First-principles data

Crystal; Symmetry; Method; Result
Lu6Co6Ni16Al; #166; DFT (r2SCAN); "unit cell volume (hexagonal axes) 1177 Å³; number of atoms in the cell 87; volume per atom 13.53 Å³"
antifluorite Na2S; Fm-3m; DFT (PBEsol); cell volume (12 atoms) 274.2 Å³
NaLa2Os3O11; Pn-3; DFT (r2SCAN); "unit cell volume 828.2 Å³; number of formula units Z 4"
HgReCl6; #146; r2SCAN+rVV10; "volume of the unit cell (hexagonal axes) 617.0 Å³; number of atoms in the cell 24"
Ti2MoNi; #65; r2SCAN+rVV10; "unit-cell volume 115.7 Å³; number of atoms in the cell 8; volume per atom 14.46 Å³"
ZrTiS2; #99; PET-OMat-S (machine-learned potential); "unit-cell volume 68.02 Å³; number of formula units Z 1"
CoNi2Cu; #119; EAM (force field); "unit cell volume 89.40 Å³; number of formula units Z 2"
Ba2CaScSb2; #115; r2SCAN+SOC; "unit cell volume 211.1 Å³; number of atoms in the cell 6"
PdAl2; Fm-3m; r2SCAN+rVV10; "unit cell volume (12 atoms) 204.0 Å³; volume per atom 17.00 Å³"
SnGe2SeTe2; #156; DFT (PBEsol); unit cell volume (6 atoms) 157.6 Å³
B2 ScAl; #221; MS-B86bl; unit-cell volume (2 atoms) 38.95 Å³
La2MoO6; #121; hybrid DFT (HSE06); "conventional cell volume 296.8 Å³; number of formula units Z 2"
hafnium titanate (HfTiO4); #18; PET-OMat-S (machine-learned potential); "cell volume 137.5 Å³; number of atoms in the cell 12"
Ti3Cd2; I4/mmm; DFT (r2SCAN); cell volume (10 atoms) 184.7 Å³
Li5Fe3Si2O10; #1; r2SCAN+U; "volume of the conventional unit cell 172.8 Å³; number of atoms in the cell 20"
MoW2AlN4; P3m1; mBEEF; "unit cell volume (8 atoms) 90.16 Å³; volume per atom 11.27 Å³"
CdZnSnO4; #51; PBE+D3(BJ); "unit cell volume 185.9 Å³; number of formula units Z 2; volume per atom 13.28 Å³"
Ni2Pt; Amm2; DFT (r2SCAN); "cell volume V 886.3 Å³; number of formula units Z 24"
K2CdO2; #60; DFT (PBE); volume of the conventional unit cell (20 atoms) 399.0 Å³
NbAg; Cmme; DFT (r2SCAN); "volume of the conventional unit cell 140.7 Å³; number of formula units Z 4"
TiFe2Ga; #225; DFT (PBEsol); "cell volume V 190.3 Å³; number of atoms in the cell 16"
CaY2P; #166; optB88-vdW; "unit-cell volume (hexagonal axes) 372.3 Å³; number of formula units Z 3"
Al5InN6; P-3m1; PET-OMAD-S (machine-learned potential); volume of the unit cell (Z = 1) 107.9 Å³
Li2Sb2SeS3; Pm; DFT (r2SCAN); "unit-cell volume (8 atoms) 182.4 Å³; volume per atom 22.80 Å³"